Simulation summary

| crystal | symmetry | system | method | remark | enthalpy of formation [eV per atom] |
|---|---|---|---|---|---|
| La$_{12}$YIn$_3$ | P4/mmm | - | DFT-r2SCAN | - | -0.28 |
| Rb$_3$Ce$_2$MgSe$_6$ | C2/m | - | r²SCAN+rVV10 | - | -1.77 |
| InGaAlP3 | P3m1 | - | DFT-r2SCAN | - | -0.51 |
| HoNi2Al5 | Immm | - | revTPSS | - | -0.54 |
| α-Sr2CrO4 | I4/mmm | - | r²SCAN+U | - | -2.79 |
| Sr2TiMoO6 | C2/m | - | r²SCAN+U | - | -3.04 |
| LuCoC$_2$ | Amm2 | - | DFT-PBE | - | -0.33 |
| Pt$_6$AuSb | Fm$\bar{3}$m | - | WC | doubtful: it includes the strain energy of another functional's geometry | -0.09 |
| InTiZnGa | Pmmm | - | DFT-r2SCAN | - | -0.26 |
| ZnMoCl$_6$ | R$\bar{3}$ | - | N12 | doubtful: it includes the strain energy of another functional's geometry | -0.79 |
| CaZrIr$_2$ | P4/mmm | - | DFT-r2SCAN | - | -0.71 |
| Al$_2$VSe$_4$ | P$\bar{3}$m1 | - | r²SCAN+rVV10 | - | -1.01 |
| Sr$_2$Au$_6$Ga$_3$ | R$\bar{3}$c | - | DFT-r2SCAN | - | -0.60 |
| ScCu$_4$ZnAl$_2$ | P4/mmm | - | DFT-HSE06 | - | -0.25 |
| MgTaN$_2$ | I4$_1$/amd | - | DFT-r2SCAN | - | -1.29 |
| ZnGe$_{0.75}$Si$_{0.25}$P$_2$ | I$\bar{4}$2d | substitutionally disordered alloy | DFT-r2SCAN | - | -0.32 |
| (H$_3$O)K$_2$UO$_2$(C$_2$O$_4$)$_2$(HSeO$_3$)·H$_2$O | P$\bar{1}$ | - | r²SCAN+U | - | -1.59 |
| Na2SnCl6 | P21/c | - | r²SCAN+rVV10 | - | -1.66 |
| Mg$_2$MnPd$_9$ | P4/mmm | - | DFT-r2SCAN | - | -0.43 |
| Al5PtNi2 | I4/mmm | - | DFT-PBEsol | - | -0.58 |
| CuCo$_2$O$_4$ | I4$_1$/amd | - | r²SCAN+U | - | -1.10 |
| Ag$_2$P$_3$ | C2/m | - | DFT-r2SCAN | - | -0.03 |
| SnMo$_3$S$_2$Te$_6$ | P3m1 | - | r²SCAN+rVV10 | - | -0.31 |
| RbCaCO$_3$F | P$\bar{6}$m2 | - | DFT (LDA) | - | -2.69 |
| Sr$_{11}$AlSb$_9$ | Iba2 | - | r²SCAN+rVV10 | - | -1.22 |
| NaAg$_2$AlBr$_6$ | Fm$\bar{3}$m | - | DFT-PBEsol | - | -0.64 |
| Ra$_2$MnCl$_6$ | P2$_1$/c | - | r²SCAN+U+rVV10 | - | -2.47 |
| As$_2$Te$_2$S | R$\bar{3}$m | - | HSE06+D3 | - | -0.04 |
| La$_3$NSe$_3$ | Pnma | - | r²SCAN+rVV10 | - | -2.24 |
| Ba$_2$GaGe | Amm2 | - | DFT-r2SCAN | - | -0.61 |
| CsPdO$_6$Cl | P312 | - | DFT-r2SCAN | - | -0.19 |
| Ba(VO)2F8·H2O | Fdd2 | - | DFT-HSE06 | - | -2.74 |